First-principles data

crystal & space group & system & theory & volume [Å³/atom] \\
\hline
TiZrSi2O8 & I-4m2, #119 & 1 + 1 superlattice & SevenNet-l3i5 (machine-learned potential) & 10.7 \\
MnBaBr6 & C2/c, #15 & - & r2SCAN+U+rVV10 & 30.8 \\